| Compound | Symmetry | Case | Theory | Remark | Result |
|---|---|---|---|---|---|
| monoclinic KCsTe$_5$ | Cm | - | r2SCAN+rVV10 | - | mean Bader charge (Cs) 0.75 e; mean Bader charge (K) 0.83 e; mean Bader charge (Te) -0.31 e |
| VWMoRu | F-43m | - | DFT (r2SCAN) | - | volume 14.6 Å³ per atom |
| orthorhombic PtRh$_2$W | Ama2 | - | DFT (r2SCAN) | - | states at the Fermi level 0.66 per eV per atom |
| orthorhombic Ag$_3$Ni$_5$ | Cmmm | - | DFT (r2SCAN) | - | density 9.86 g/cm³ |
| cubic Ga$_6$Sr$_4$O$_{12}$S | I$\bar{4}$3m | - | DFT (r2SCAN) | - | density 3.830 g/cm³; mean distance to the nearest neighbour 1.991 Å; lattice constant a 9.513 Å; mean distance from the Ga site to its 4 nearest neighbours 1.841 Å |
| tetragonal BeCu$_2$SiTe$_4$ | I$\bar{4}$2m | - | r2SCAN with spin–orbit coupling | The undoped crystal's own electrons and holes change the coefficient by 10 μV/K or more up to 10¹⁸ per cm³ at 300 K, up to 10¹⁹ at 600 K and up to 10²⁰ at 900 K, and the second set's often at heavier doping and lower temperature too. Those values, of which some even have their sign reversed, hang on the gap, and on giving electrons and holes the same relaxation time. r2SCAN usually makes a gap too narrow. HSE06 gives these bands a gap of 0.64 eV | undoped Seebeck coefficient (a, 300 K) -66 μV/K; undoped Seebeck coefficient (a, 600 K) -75 μV/K; undoped Seebeck coefficient (a, 900 K) -61 μV/K; undoped Seebeck coefficient (c, 300 K) 8 μV/K; undoped Seebeck coefficient (c, 600 K) 58 μV/K; undoped Seebeck coefficient (c, 900 K) 110 μV/K |
| monoclinic NpTl$_3$Li$_2$S$_6$ | C2/m | - | DFT (r2SCAN) | - | electron effective mass 36.00 electron masses |
| orthorhombic BeCdTe$_2$ | Pmn2$_1$ | valence-band holes | HSE06 with spin–orbit coupling | - | Seebeck coefficient at 600 K (doping 1e+18 per cm³) 522 μV/K; Seebeck coefficient at 600 K (doping 1e+19 per cm³) 329 μV/K; Seebeck coefficient at 600 K (doping 1e+20 per cm³) 162 μV/K; Seebeck coefficient at 600 K (doping 1e+21 per cm³) 46 μV/K |
| orthorhombic ZnCdS$_2$ | Pmc2$_1$ | $\mathrm{Cd_{i}}$ center | r2SCAN with HSE06 band edges | further charges may be stable | zero phonon line (hole capture at charge +1) 1.90 eV; relaxation energy (hole capture at charge +1) 0.65 eV; emission peak if radiative (hole capture at charge +1) 1.25 eV; emission width at 300 K (hole capture at charge +1) 0.45 eV |
| (0001) rhombohedral Ni$_9$Y$_2$La surface | R$\bar{3}$m | outermost layer 3 Ni, subsurface Y | DFT (r2SCAN) | - | work function 4.58 eV |
| tetragonal Cr$_2$AcLaO$_8$ | I$\bar{4}$m2 | - | r2SCAN+U | - | energy above hull 24 meV/atom; density 5.32 g/cm³; formation energy with spin-orbit coupling -2.783 eV/atom |
| monoclinic Cu$_2$Y$_2$O$_5$ | C2/m | - | DFT (r2SCAN) | - | rms displacement along one axis at 0 K (Y) 0.037 Å; rms displacement along one axis at 0 K (Cu) 0.039 Å; rms displacement along one axis at 0 K (O) 0.059 Å |
| tetragonal VTaHfO$_6$ | P4$_2$nm | temp. 300 K | r2SCAN+U | - | lattice thermal conductivity 8.9 W/(m K); isotopically pure lattice thermal conductivity 9.0 W/(m K); lattice thermal conductivity in 100 nm grains 5.6 W/(m K); lattice thermal diffusivity 3.3 mm²/s; isochoric heat capacity 2.72 MJ/(m³ K); heat capacity weighted anharmonic linewidth percent of frequency 2.0 |
| monoclinic InHg$_2$LiSe$_2$S$_2$ | C2 | 1/1 superlattice | AM05 | - | hole mass (harmonic mean over directions) 0.266 m_e |
| orthorhombic Nb$_4$Ti | Fmmm | - | DFT (r2SCAN) | - | volume 17.9 Å³ per atom |
| CuBaAsSe3 | P21/m | - | r2SCAN+rVV10 | - | nearest neighbours (Cu–Se) 2.47 Å; nearest neighbours (As–Se) 2.63 Å; nearest neighbours (Ba–Se) 3.22 Å |
| orthorhombic VCa$_2$N$_3$ | Cmc2$_1$ | - | DFT (r2SCAN) | - | field gradient Vzz (Ca) -1.09 ×10²¹ V/m²; field gradient's asymmetry (Ca) 0.41; quadrupole coupling size (Ca) 1.07 MHz; highest NQR line (Ca) 0.226 MHz; field gradient Vzz (V) 4.50 ×10²¹ V/m²; field gradient's asymmetry (V) 0.93 |
| Rb2KRhCl6 | P-3m1 | - | r2SCAN+rVV10 | - | electron density of states mass 4.7 m_e; effective density of conduction states at 300 K 2.5e+20 per cm³; distance to the next conduction band 0.28 eV; hole mass 8.2 m_e; hole density of states mass 17 m_e; effective density of valence states at 300 K 1.8e+21 per cm³ |
| tetragonal Ga$_3$CuGd | I4mm | - | PET-OMat-S (machine-learned potential) | - | formation energy -0.50 eV per atom |
| tetragonal Au$_9$Cu$_2$Pd | P4/mmm | - | DFT (r2SCAN) | - | states at the Fermi level per eV per atom of its element (Pd 4d) 0.25; states at the Fermi level per eV per atom of its element (Cu 3d) 0.072; states at the Fermi level per eV per atom of its element (Au 5d) 0.084 |
| trigonal ZnBaOSe | P3m1 | - | DFT (LDA) | - | lowest optical phonon at the zone centre (negative if imaginary) 74.30 cm⁻¹ |
| monoclinic Ir$_5$FeLa$_4$ | C2/m | - | DFT (r2SCAN) | - | density 12.01 g/cm³; energy above competing phases 40 meV/atom; cohesive energy 6.27 eV/atom; states at Fermi level 0.61 per eV per atom |
| tetragonal SnMnRu$_2$ | P4/mmm | - | DFT (r2SCAN) | - | nearest neighbours (Ru–Mn) 2.69 Å; nearest neighbours (Ru–Sn) 2.69 Å |
| rhombohedral Pt$_2$PdNi | R$\bar{3}$m | - | DFT (r2SCAN) | - | states at Fermi level with spin-orbit coupling 0.60 per eV per atom |